Simulation summary

When Sn8Ti3Hf (space group No. 89) is calculated with PBEsol, the unit cell volume is 266.8 Å³ and the number of atoms in the cell is 12.
We ran PET-MAD-S 1.6 (machine-learned potential) on Hf2ZrC3 (space group No. 164) and found that its volume of the unit cell (6 atoms) is 76.32 Å³.
When CrHg2O4 (space group No. 13) is calculated with r2SCAN+rVV10, the volume of the unit cell (Z = 2) is 245.3 Å³ and the volume per atom is 17.52 Å³.
We ran bond-order (force field) on wurtzite gallium arsenide and found that its conventional cell volume is 90.86 Å³ and its number of atoms in the cell is 4.
We ran HSE06 on HgAg2GeS4 (space group No. 7) and found that its volume of the conventional unit cell is 374.9 Å³, its number of formula units Z is 2 and its volume per atom is 23.43 Å³.
We ran Stillinger-Weber (force field) on 8H-zinc sulfide and found that its volume of the unit cell (16 atoms) is 316.0 Å³.
We ran r2SCAN+rVV10 on CdHgSiTe4 (space group No. 82) and found that its unit cell volume is 450.0 Å³ and its number of atoms in the cell is 14.
When Cu2BaS2 (space group No. 62) is calculated with r2SCAN+rVV10, the unit cell volume is 378.8 Å³ and the number of formula units Z is 4.
We ran PBE on In3ZrN4 (space group No. 221) and found that its unit cell volume (Z = 1) is 105.4 Å³.
We ran r2SCAN on Co4UB (space group No. 191) and found that its unit cell volume (Z = 2) is 143.4 Å³.
We ran LDA on calcium oxide (CaO) (space group No. 194) and found that its unit cell volume (Z = 2) is 52.34 Å³.
We ran PBEsol on CuNi2Mo (space group No. 123) and found that its conventional cell volume is 47.17 Å³ and its number of atoms in the cell is 4.